PET-OMat-S (machine-learned potential) gives Au4Mg3In5 [P-43m] a lowest optical phonon frequency at Γ (imaginary shown as negative) of 47.37 cm⁻¹. MACE-MPA-0 (machine-learned potential) gives RhIn2 [Cmc2_1] (+3% [001] uniaxial strain) a lowest optical phonon frequency at Γ (imaginary shown as negative) of 35.16 cm⁻¹. DFT (r2SCAN) predicts that CdZn5S4Se2 [P3m1] (at 0.5 GPa) has a lowest optical phonon frequency at Γ (imaginary shown as negative) of 31.00 cm⁻¹, a mean high-frequency relative permittivity of 5.763 and a long-wavelength refractive index n∞ averaged over polarisation directions of 2.401. hybrid DFT (HSE06) gives Y2IrAgC [P4/mmm] a lowest optical phonon frequency at Γ (imaginary shown as negative) of 36.92 cm⁻¹.